LaAg2GaAl (P4/nmm) | r²SCAN | real permittivity ε′ at 633 nm -8.3 | imaginary part of the dielectric function at 633 nm 13